LiO4SiV (No. 74) by r2SCAN+U => cell volume V 254.0 Å³, number of atoms in the cell 28
Sn3S5Se (P3m1) by PBE+D3(BJ) => unit cell volume 207.1 Å³, number of formula units Z 1
Yb2Mn2O7 (Fd-3m) by r2SCAN+U => volume of the unit cell (Z = 8) 948.6 Å³, volume per atom 10.78 Å³
Fe2SeTeTi2 (No. 115) by r2SCAN+rVV10 => unit cell volume 92.64 Å³, number of atoms in the cell 6
F6Li2Po (No. 162) by r²SCAN => unit-cell volume (Z = 1) 105.8 Å³
GaGeN3Zn (No. 9) by r2SCAN+rVV10 => unit cell volume 271.2 Å³, number of formula units Z 4
CoMnN2 (No. 122) by r²SCAN => unit-cell volume (16 atoms) 164.0 Å³
CdMgO6Pb2 (No. 146) by PET-MAD-S 1.6 (machine-learned potential) => volume of the conventional unit cell (hexagonal axes) 392.6 Å³, number of formula units Z 3
Mo3Sc2Sn4 (No. 71) by r²SCAN => cell volume 761.4 Å³, number of atoms in the cell 36
NSbTi2 (No. 160) by HSE => cell volume V (hexagonal axes) 170.6 Å³, number of atoms in the cell 12
Cd2Be2STe3 (P3m1) by vdW-DF3-opt1 => volume of the unit cell (8 atoms) 205.9 Å³
Cs2HgSe8Sn3 (No. 19) by r2SCAN+D3 => volume of the conventional unit cell (Z = 4) 1889 Å³, volume per atom 33.73 Å³
TiV5 (No. 65) by MEAM (force field) => volume of the unit cell (Z = 2) 173.1 Å³
ClILa2O2 (No. 99) by r²SCAN => unit-cell volume 139.6 Å³, number of formula units Z 1, volume per atom 23.26 Å³
Cs2Pd3Te4 (No. 69) by r2SCAN+rVV10 => unit-cell volume (36 atoms) 1182 Å³
Sb3Ti5Zn (No. 193) by r2SCAN+rVV10 => unit cell volume 315.2 Å³, number of formula units Z 2, volume per atom 17.51 Å³